DFT results

r²SCAN gives K5YbMo4O16 [C2/c] a valence-band hole effective mass at an angle of 16° to the reciprocal axis a* of 34 m₀.
r²SCAN+rVV10 predicts that La4As2S9 [Pbcn] has a mh* along c of 2.0 m₀, an effective hole mass parallel to a of 2.1 m₀ and a b-axis hole effective mass of 2.9 m₀.
r²SCAN+U predicts that KCeO2 [R-3m] has a valence-band hole effective mass within the ab plane of 21 m₀.
r²SCAN predicts that Na4Sr2SiP4 [Cc] has a hole effective mass mh* at 18° to the [101] axis of 2.7 m₀, a hole effective mass mh* at 4° to the [10−1] axis of 3.0 m₀ and a b-axis hole effective mass of 5.8 m₀.
r²SCAN+rVV10 predicts that Cs2ThCl4F2 [C2/m] has a hole effective mass mh* at 18° to the [101] axis of 2.3 m₀, a b-axis hole effective mass of 6.6 m₀ and a hole effective mass mh* at 21° to the [10−1] axis of 14 m₀.
r²SCAN+rVV10 predicts that KLiBe2Cl6 [R-3] has a valence-band hole effective mass within the ab plane of 7.4 m₀ and a mh* along c of 17 m₀.
r²SCAN+rVV10 predicts that BaAuPuTe3 [Cmcm] has a mh* along c of 0.47 m₀, an effective hole mass parallel to a of 0.65 m₀ and a b-axis hole effective mass of 1.4 m₀.
r²SCAN+rVV10 gives K2GeP2 [Ibam] a mh* along c of 0.59 m₀, a b-axis hole effective mass of 2.3 m₀ and an effective hole mass parallel to a of 8.1 m₀.